Calculated properties

| compound | theory | base-10 logarithm of the hole concentration per cm³ | acceptor ionisation energy [eV] | log10 of the number of compensating elementary charges per cm³ | supersaturation of the dopant [eV] |
|---|---|---|---|---|---|
| ZnTe, doped with 10^17 cm⁻³ Ag, grown at 400 °C with anion share 1 | VASP (PBEsol with hybrid band edges) | 16.88 | 0.0820 | 14.5 | -0.198 |